r2SCAN gives the CuWO₄ (001) surface in P1̄ (terminated by O over Cu, from the bulk band edges) a surface EA of 4.95 eV.
r2SCAN predicts that the Ba₂ZnSi₂O₇ (110) surface in C2/c (terminated by O over O and Si, from the bulk band edges) has a surface EA of 1.95 eV.
r²SCAN+rVV10 predicts that the (111) surface of AlNb4Te4Se4 in F-43m (ending in Al over Se, from the bulk band edges) has a surface EA of 5.12 eV.
HSE06 gives the (013) surface of Ag2MgInF7 in Imma (ending in 2 F over F, from the bulk band edges) a surface EA of 4.32 eV.
HSE06 gives the (11-20) surface of LaRuSbO6 in P312 (7.9 Å film) a surface EA of 4.51 eV.
PBEsol+D3(BJ) gives a sheet of BiSb3Se4Te2 in Cm (2 layers) a surface EA of 4.95 eV.
r2SCAN gives the NaSrBO₃ (001) surface in P2₁/c (terminated by Na over O, from the bulk band edges) a surface EA of -0.73 eV.
vdW-DF2 gives the KO₃I (010) surface in P2₁/m (slab thickness = 9.6 Å) a surface EA of 3.22 eV.
r2SCAN gives the (10-10) surface of wurtzite BeTe in P63mc (ending in BeTe over BeTe, from the bulk band edges) a surface EA of 2.76 eV.
r2SCAN gives the BiCuOSe (101) surface in P4/nmm (terminated by Bi over CuO, from the bulk band edges) a surface EA of 3.24 eV.
HSE06 predicts that the TiSn₂O₆ (101) surface in P4₂/mnm (terminated by O over SnO, from the bulk band edges) has a surface EA of 4.62 eV.
HSE06 gives the Sr₃AsN (100) surface in Pnma (terminated by 2 Sr over As, from the bulk band edges) (remark: The ionisation energy lies outside the usual range, so it may be wrong) a surface EA of 0.28 eV.